Computed values

When C7H7NO6Sr in P-1 is calculated with HSE06, the calculated electronic band gap of a single layer is 4.71 eV.

When tetragonal RbPb₂I₅ in I4/mcm, no. 140 (against: water) is calculated with G0W0@r2SCAN, the calculated G₀W₀ quasiparticle band gap is 3.31 eV.